Ga3InTeSe3 (P1) was studied in r2SCAN+D3(BJ), where its computed widest gap near the Fermi level equals 0.980 eV and its computed gap between filled and empty levels equals 0.980 eV.

Br on the O site (4-fold site) in orthorhombic SnSrO3 (Pnma) (1 of 24 replaced) was studied in hybrid DFT (HSE06), where its computed widest gap near the Fermi level equals 2.791 eV and its computed gap between filled and empty levels equals 0.000 eV. As measured, undoped SnSrO3 (Pnma) has a band gap of 3.93 eV.

Within hybrid DFT (HSE06), Sn on the As site in In4P3As (Pmm2) (1 of 4 replaced) is found to have a computed widest gap near the Fermi level of 0.587 eV and a computed gap between filled and empty levels of 0.000 eV.

Within hybrid DFT (HSE06), Ba2TlNbO6 (R-3) is found to have a computed widest gap near the Fermi level of 3.635 eV and a computed gap between filled and empty levels of 3.635 eV.